Calculated properties

formula & space group & system & method & volume [Å³ per atom] \\
\hline
MgVB$_{4}$ & Pmmm & nonmagnetic calculation & DFT (r2SCAN) & 8.4 \\